First-principles data

r²SCAN+rVV10 gives C₁₄H₂₄N₆Rb₂ [P1̄] a stiffness matrix element C44 of 5.0 GPa, a stiffness matrix element C55 of 7.1 GPa, a stiffness matrix element C66 of 8.7 GPa, a stiffness matrix element C14 of -0.1 GPa, a stiffness matrix element C15 of -1.1 GPa and a stiffness matrix element C16 of -1.3 GPa.